First-principles data

| Compound | Space group | System | Functional | Result |
|---|---|---|---|---|
| hexagonal PdThGe | P63mc | - | DFT-r2SCAN | density 10.47 g/cm³; energy above competing phases -76 meV/atom; cohesive energy 5.64 eV/atom; states at Fermi level 0.14 per eV per atom |
| AuI2Cl | I4/mcm | no spin | r2SCAN+rVV10 | density 5.74 g/cm³; cohesive energy 2.16 eV/atom |
| delafossite ScAgO2 | R-3m | - | DFT-r2SCAN | density 5.57 g/cm³; energy above competing phases -32 meV/atom; cohesive energy 5.64 eV/atom |
| cubic Ba3SiO | Pm-3m | - | DFT-r2SCAN | density 4.90 g/cm³; energy above competing phases 37 meV/atom; cohesive energy 4.09 eV/atom; states at Fermi level 0.02 per eV per atom |
| Pr3OsI3 | P21/m | - | r2SCAN+rVV10 | density 6.64 g/cm³; energy above competing phases -8 meV/atom |
| monoclinic AgPO3 | P21/c | - | DFT-r2SCAN | density 4.13 g/cm³; energy above competing phases 41 meV/atom; cohesive energy 4.62 eV/atom |
| triclinic ThFeBr6 | P1 | - | r2SCAN+U+rVV10 | density 4.93 g/cm³; energy above competing phases 48 meV/atom |
| tetragonal ordered Mg0.5Zn0.5Se | P-4m2 | - | DFT-PBEsol | density 4.240 g/cm³; mean distance to the nearest neighbour 2.483 Å; lattice constant a 4.081 Å; lattice constant c 5.823 Å; mean distance from the Zn site to its 4 nearest neighbours 2.459 Å |
| LiCoNiAl4 | P4/mmm | - | DFT-r2SCAN | density 4.09 g/cm³; energy above competing phases 92 meV/atom; cohesive energy 3.99 eV/atom; states at Fermi level 0.39 per eV per atom |
| I3Cl | Pmmn | - | r2SCAN+rVV10 | density 4.63 g/cm³; energy above competing phases -9 meV/atom; cohesive energy 1.56 eV/atom |
| tetragonal Be2NiB2 | I4/mmm | - | DFT-r2SCAN | density 4.21 g/cm³; cohesive energy 4.64 eV/atom; states at Fermi level 0.30 per eV per atom |
| orthorhombic TaHf2LuO8 | Fmm2 | - | DFT-r2SCAN | density 10.14 g/cm³; energy above competing phases 44 meV/atom; cohesive energy 7.60 eV/atom |